| Formula | Symmetry | Theory | Result |
|---|---|---|---|
| Ho3CuGeS7 | P63 | r²SCAN | root-mean-square displacement of Ho along one axis at 298 K 0.091 Å; root-mean-square displacement of Cu along one axis at 298 K 0.111 Å; root-mean-square displacement of Ge along one axis at 298 K 0.081 Å; root-mean-square displacement of S along one axis at 298 K 0.089 Å |
| CuLaO₃ | Ama2 | r²SCAN | root-mean-square displacement of La along one axis at 298 K 0.068 Å; root-mean-square displacement of Cu along one axis at 298 K 0.068 Å; root-mean-square displacement of O along one axis at 298 K 0.084 Å |
| CoMnO₆W | P-31c | r²SCAN+U | root-mean-square displacement of Co along one axis at 298 K 0.074 Å; root-mean-square displacement of Mn along one axis at 298 K 0.061 Å; root-mean-square displacement of W along one axis at 298 K 0.062 Å; root-mean-square displacement of O along one axis at 298 K 0.072 Å |
| zabuyelite (CLi₂O₃) | - | r²SCAN | root-mean-square displacement of Li along one axis at 298 K 0.118 Å; root-mean-square displacement of C along one axis at 298 K 0.090 Å; root-mean-square displacement of O along one axis at 298 K 0.113 Å |
| MgO₄Te | P2₁/c | r²SCAN | root-mean-square displacement of Mg along one axis at 298 K 0.074 Å; root-mean-square displacement of Te along one axis at 298 K 0.050 Å; root-mean-square displacement of O along one axis at 298 K 0.074 Å |
| pyrite-type OsTe₂ | - | r²SCAN | root-mean-square displacement of Os along one axis at 298 K 0.052 Å; root-mean-square displacement of Te along one axis at 298 K 0.057 Å |
| Fe4O5 | Cmcm | r²SCAN+U | root-mean-square displacement of Fe along one axis at 298 K 0.072 Å; root-mean-square displacement of O along one axis at 298 K 0.076 Å |
| SrCo2(AsO4)2 | R-3 | r²SCAN+U | root-mean-square displacement of Sr along one axis at 298 K 0.140 Å; root-mean-square displacement of Co along one axis at 298 K 0.080 Å; root-mean-square displacement of As along one axis at 298 K 0.073 Å; root-mean-square displacement of O along one axis at 298 K 0.100 Å |
| GeIn₄S₃ | I4/mmm | r²SCAN | root-mean-square displacement of In along one axis at 298 K 0.108 Å; root-mean-square displacement of Ge along one axis at 298 K 0.100 Å; root-mean-square displacement of S along one axis at 298 K 0.104 Å |
| La₆O₁₂Sb | R-3 | r²SCAN | root-mean-square displacement of La along one axis at 298 K 0.077 Å; root-mean-square displacement of Sb along one axis at 298 K 0.062 Å; root-mean-square displacement of O along one axis at 298 K 0.092 Å |
| AsAuSe | Pca2₁ | r²SCAN+rVV10 | root-mean-square displacement of Au along one axis at 298 K 0.113 Å; root-mean-square displacement of As along one axis at 298 K 0.109 Å; root-mean-square displacement of Se along one axis at 298 K 0.111 Å |
| LaB2O4Cl | P-1 | r²SCAN | root-mean-square displacement of La along one axis at 298 K 0.078 Å; root-mean-square displacement of B along one axis at 298 K 0.083 Å; root-mean-square displacement of O along one axis at 298 K 0.097 Å; root-mean-square displacement of Cl along one axis at 298 K 0.119 Å |
| Ca3NbN3 | Cmcm | r²SCAN | root-mean-square displacement of Ca along one axis at 298 K 0.085 Å; root-mean-square displacement of Nb along one axis at 298 K 0.066 Å; root-mean-square displacement of N along one axis at 298 K 0.092 Å |
| Co3Ni | P63/mmc | r²SCAN | root-mean-square displacement of Co along one axis at 298 K 0.061 Å; root-mean-square displacement of Ni along one axis at 298 K 0.063 Å |
| Sc2CrVO6 | R3 | r²SCAN+U | root-mean-square displacement of Sc along one axis at 298 K 0.065 Å; root-mean-square displacement of Cr along one axis at 298 K 0.057 Å; root-mean-square displacement of V along one axis at 298 K 0.058 Å; root-mean-square displacement of O along one axis at 298 K 0.071 Å |
| AgBaS₃Y | Cmcm | r²SCAN | root-mean-square displacement of Ag along one axis at 298 K 0.115 Å; root-mean-square displacement of Ba along one axis at 298 K 0.116 Å; root-mean-square displacement of Y along one axis at 298 K 0.088 Å; root-mean-square displacement of S along one axis at 298 K 0.096 Å |
| La₂MgNbO₆ | P2₁/c | r²SCAN | root-mean-square displacement of La along one axis at 298 K 0.076 Å; root-mean-square displacement of Mg along one axis at 298 K 0.070 Å; root-mean-square displacement of Nb along one axis at 298 K 0.061 Å; root-mean-square displacement of O along one axis at 298 K 0.085 Å |
| cubic InN | - | r²SCAN | root-mean-square displacement of In along one axis at 298 K 0.075 Å; root-mean-square displacement of N along one axis at 298 K 0.079 Å |
| Sr2PrSbO6 | P21/c | r²SCAN | root-mean-square displacement of Sr along one axis at 298 K 0.090 Å; root-mean-square displacement of Pr along one axis at 298 K 0.069 Å; root-mean-square displacement of Sb along one axis at 298 K 0.055 Å; root-mean-square displacement of O along one axis at 298 K 0.095 Å |
| (VO)2F4·3H2O | C2/c | r²SCAN+U+rVV10 | root-mean-square displacement of V along one axis at 298 K 0.093 Å; root-mean-square displacement of O along one axis at 298 K 0.128 Å; root-mean-square displacement of H along one axis at 298 K 0.177 Å; root-mean-square displacement of F along one axis at 298 K 0.117 Å |
| Co₂O₈P₂Sr | P-1 | r²SCAN+U | root-mean-square displacement of Sr along one axis at 298 K 0.092 Å; root-mean-square displacement of Co along one axis at 298 K 0.095 Å; root-mean-square displacement of P along one axis at 298 K 0.083 Å; root-mean-square displacement of O along one axis at 298 K 0.110 Å |
| HfNi₄Sb₄Zr₂ | I-42m | r²SCAN | root-mean-square displacement of Hf along one axis at 298 K 0.063 Å; root-mean-square displacement of Zr along one axis at 298 K 0.063 Å; root-mean-square displacement of Ni along one axis at 298 K 0.071 Å; root-mean-square displacement of Sb along one axis at 298 K 0.069 Å |
| CHo₂N₂O₂ | P-3m1 | r²SCAN | root-mean-square displacement of Ho along one axis at 298 K 0.068 Å; root-mean-square displacement of C along one axis at 298 K 0.083 Å; root-mean-square displacement of O along one axis at 298 K 0.077 Å; root-mean-square displacement of N along one axis at 298 K 0.098 Å |
| inverse spinel Ga₂MgO₄ | Imma | r²SCAN | root-mean-square displacement of Mg along one axis at 298 K 0.065 Å; root-mean-square displacement of Ga along one axis at 298 K 0.059 Å; root-mean-square displacement of O along one axis at 298 K 0.065 Å |